First-principles data

Crystal  Symmetry  Theory  Remark  Total magnetic moment per formula unit [μB]
Ti2Ir2Co2ZnAl  P-4m2  r²SCAN+rVV10  other calculations of this phase find no net moment  1.07
Ni2IrPt2AgAu  Cmmm  r²SCAN+rVV10  -  0.00